Simulation summary

We ran DFT (r2SCAN) on Ca₂F₆Sr (I4/mmm) and found that its quadrupole coupling size (Ca) is 0.467 MHz and its highest NQR line (Ca) is 0.100 MHz.
We ran r2SCAN+rVV10 on CdLuRbTe₃ (Cmcm) and found that its quadrupole coupling size (Lu) is 883 MHz, its highest NQR line (Lu) is 189 MHz, its field gradient Vzz (Cd) is -4.77 ×10²¹ V/m² and its field gradient's asymmetry (Cd) is 0.62.
We ran DFT (r2SCAN) on LaMg₂NSn (P4/mmm) and found that its quadrupole coupling size (N) is 3.15 MHz and its highest NQR line (N) is 2.37 MHz.
We ran DFT (r2SCAN) on AgIrTeO6 (P-31c) and found that its quadrupole coupling size (O) is 6.61 MHz and its highest NQR line (O) is 1.86 MHz.
When NaLiMgO2 (P3m1) is calculated with DFT (r2SCAN), the quadrupole coupling size (Li) is 0.458 MHz, the highest NQR line (Li) is 0.229 MHz, the field gradient Vzz (Mg) is -0.122 ×10²¹ V/m², the field gradient's asymmetry (Mg) is 0.00, the quadrupole coupling size (Mg) is 0.585 MHz and the highest NQR line (Mg) is 0.175 MHz.
When Cu₁₀HfLa (Pmmm) is calculated with DFT (r2SCAN), the quadrupole coupling size (Hf) is 1409 MHz and the highest NQR line (Hf) is 297 MHz.
We ran DFT (r2SCAN) on AlZnZr₆ (P4/mmm) and found that its quadrupole coupling size (Al) is 0.292 MHz and its highest NQR line (Al) is 0.088 MHz.
We ran DFT (r2SCAN) on CoGa₃Sc₃Sn₂ (P6̄2m) and found that its quadrupole coupling size (Co) is 44.2 MHz, its highest NQR line (Co) is 9.47 MHz, its field gradient Vzz (Ga) is -8.94 ×10²¹ V/m², its field gradient's asymmetry (Ga) is 0.24, its quadrupole coupling size (Ga) is 37.0 MHz and its highest NQR line (Ga) is 18.7 MHz.
We ran DFT (r2SCAN) on KNa2AuO2 (Pnnm) and found that its quadrupole coupling size (Na) is 6.81 MHz, its highest NQR line (Na) is 3.41 MHz, its field gradient Vzz (O) is 10.8 ×10²¹ V/m², its field gradient's asymmetry (O) is 0.14, its quadrupole coupling size (O) is 6.70 MHz and its highest NQR line (O) is 2.00 MHz.
When CTi₂Zn₂ (R3̄m) is calculated with DFT (r2SCAN), the quadrupole coupling size (Zn) is 13.7 MHz, the highest NQR line (Zn) is 4.11 MHz, the field gradient Vzz (C) is 0.47 ×10²¹ V/m² and the field gradient's asymmetry (C) is 0.00.
When FGaO (Pmmn) is calculated with r2SCAN+rVV10, the quadrupole coupling size (O) is 2.69 MHz, the highest NQR line (O) is 0.802 MHz, the field gradient Vzz (F) is 9.59 ×10²¹ V/m² and the field gradient's asymmetry (F) is 0.91.
When C₁₃H₁₀Br₂FNO (P1̄) is calculated with r2SCAN+rVV10, the quadrupole coupling size (N) is 1.04 MHz, the highest NQR line (N) is 0.841 MHz, the field gradient Vzz (F) is 27.1 ×10²¹ V/m² and the field gradient's asymmetry (F) is 0.22.
We ran DFT (r2SCAN) on ordered Ti₃Ga₀.₅Al₀.₅ (P6̄m2) and found that its quadrupole coupling size (Al) is 0.177 MHz and its highest NQR line (Al) is 0.053 MHz.
When As₂GaSc₆Se₃ (C2/m) is calculated with DFT (r2SCAN), the quadrupole coupling size (As) is 3.80 MHz and the highest NQR line (As) is 1.97 MHz.
We ran DFT (r2SCAN) on FeGe₂LaMn (I4̄m2) and found that its quadrupole coupling size (Mn) is 8.71 MHz, its highest NQR line (Mn) is 2.48 MHz, its field gradient Vzz (Fe) is -2.63 ×10²¹ V/m², its field gradient's asymmetry (Fe) is 0.17, its field gradient Vzz (Ge) is 10.5 ×10²¹ V/m² and its field gradient's asymmetry (Ge) is 0.23.
We ran r2SCAN+rVV10 on Ba₂MnS₅Zr (Cmc2₁) and found that its quadrupole coupling size (Zr) is 35.8 MHz and its highest NQR line (Zr) is 10.3 MHz.
We ran DFT (r2SCAN) on B₄MgNb (P6/mmm) and found that its quadrupole coupling size (Nb) is 27.9 MHz, its highest NQR line (Nb) is 4.66 MHz, its field gradient Vzz (B) is 0.72 ×10²¹ V/m², its field gradient's asymmetry (B) is 0.00, its quadrupole coupling size (B) is 0.707 MHz and its highest NQR line (B) is 0.353 MHz.
When Na₂Pa₂Se₆Zr (C2/m) is calculated with r2SCAN+rVV10, the quadrupole coupling size (Zr) is 10.0 MHz and the highest NQR line (Zr) is 2.77 MHz.
We ran DFT (r2SCAN) on arsenopyrite-type RuSbTe and found that its quadrupole coupling size (Sb) is 400 MHz, its highest NQR line (Sb) is 118 MHz, its field gradient Vzz (Te) is -15.0 ×10²¹ V/m² and its field gradient's asymmetry (Te) is 0.65.
When AlCa₂Ni₄Si₃ (P4̄m2) is calculated with DFT (r2SCAN), the quadrupole coupling size (Al) is 4.06 MHz and the highest NQR line (Al) is 1.22 MHz.
When Ni₂PdTi₃ (P4/mmm) is calculated with DFT (r2SCAN), the quadrupole coupling size (Pd) is 15.5 MHz and the highest NQR line (Pd) is 4.64 MHz.
We ran DFT (r2SCAN) on Cu₂PdSi (Cmcm) and found that its quadrupole coupling size (Pd) is 58.3 MHz, its highest NQR line (Pd) is 15.8 MHz, its field gradient Vzz (Si) is 3.27 ×10²¹ V/m² and its field gradient's asymmetry (Si) is 0.46.
We ran DFT (r2SCAN) on Hf₂Nb₂Zn (I4/mmm) and found that its quadrupole coupling size (Nb) is 39.3 MHz, its highest NQR line (Nb) is 6.55 MHz, its field gradient Vzz (Zn) is -1.12 ×10²¹ V/m², its field gradient's asymmetry (Zn) is 0.00, its quadrupole coupling size (Zn) is 3.29 MHz and its highest NQR line (Zn) is 0.988 MHz.
We ran DFT (r2SCAN) on hexagonal Gd₂O₂S (P3̄m1) and found that its quadrupole coupling size (O) is 0.871 MHz, its highest NQR line (O) is 0.261 MHz, its field gradient Vzz (S) is 1.50 ×10²¹ V/m², its field gradient's asymmetry (S) is 0.01, its quadrupole coupling size (S) is 2.52 MHz and its highest NQR line (S) is 1.26 MHz.